First-principles data

MACE-MPA-0 (machine-learned potential) gives Zr2SiP3 in #115 a unit cell volume of 99.21 Å³ and a number of formula units Z of 1.

DFT (PBE) gives Sc2YAl3O9 in #65 a unit cell volume (30 atoms) of 298.3 Å³.

r2SCAN meta-GGA predicts that Cu2InS3 in Fdd2 has a unit cell volume of 1901 Å³ and a number of atoms in the cell of 96.

rev-vdW-DF2 gives Nb2CS2 in #166 a unit cell volume (hexagonal axes, 15 atoms) of 236.6 Å³.

r2SCAN meta-GGA gives LiVOsSn in #216 a unit cell volume (16 atoms) of 236.9 Å³.

r2SCAN meta-GGA gives NdPd3S4 in #223 a unit cell volume of 305.4 Å³ and a number of atoms in the cell of 16.

r2SCAN meta-GGA gives LaNiZn in #189 a unit cell volume (9 atoms) of 177.6 Å³ and a volume per atom of 19.73 Å³.

GFN1-xTB (tight binding) predicts that In3PAs2 in #36 has a unit cell volume of 660.0 Å³ and a number of formula units Z of 4.

r2SCAN+rVV10 predicts that GaMoSbSe5 in #1 has a unit cell volume of 1578 Å³, a number of atoms in the cell of 64 and a volume per atom of 24.65 Å³.

DFT (PBE) predicts that rock-salt YS in Fm-3m has a unit cell volume of 168.9 Å³ and a number of formula units Z of 4.

r2SCAN meta-GGA predicts that Sc3Ga2N5 in #119 has a unit cell volume of 265.1 Å³ and a number of formula units Z of 2.

DFT-LDA gives AlSiCN in P3m1 a unit cell volume of 40.60 Å³, a number of formula units Z of 1 and a volume per atom of 10.15 Å³.